Computed values

Formula & Symmetry & Functional & Result \\
\hline
SnCdLiNaS$_{3}$Se & P1, No. 1 & PBEsol+D3 & unit-cell volume 195.3 Å³; number of atoms in the cell 8 \\
RuCoCr$_{2}$ & Immm, No. 71 & r²SCAN & unit-cell volume 102.7 Å³; number of atoms in the cell 8 \\
Ta$_{2}$RhIrBa$_{2}$F$_{2}$ & P-4m2, No. 115 & GGA-PBEsol & unit-cell volume (Z = 1) 196.7 Å³; volume per atom 24.59 Å³ \\
ScZrP2 & P4/mmm & r²SCAN & unit-cell volume 74.32 Å³; number of formula units Z 1; volume per atom 18.58 Å³ \\
Ag$_{2}$Ba$_{3}$ & I4/mmm, No. 139 & r2SCAN+rVV10 & unit-cell volume 386.3 Å³; number of formula units Z 2 \\
Au$_{5}$Pd$_{3}$Nb & Imm2, No. 44 & PET-OMAD-S (machine-learned potential) & unit-cell volume (Z = 2) 289.4 Å³ \\
Rb$_{2}$SnPbAsBi & Cm, No. 8 & PET-OMat-S (machine-learned potential) & unit-cell volume 1901 Å³; number of atoms in the cell 48 \\
C$_{3}$H$_{5}$NS$_{2}$ & P-1, No. 2 & HSE06+D3 & unit-cell volume 252.0 Å³; number of atoms in the cell 22 \\